First-principles data

compound & symmetry & method & refractive index extrapolated to infinite wavelength & high-frequency dielectric constant & refractive index n (λ = 589 nm) & optical anisotropy Δn in the long-wavelength limit & refractive-index anisotropy at 589 nm & V-number \\
\hline
NaTm(CO$_{3}$)$_{2}$ & C2/c & r2SCAN shifted to the HSE06 gap & 1.63 & 2.65 & 1.64 & 0.182 & 0.191 & 63 \\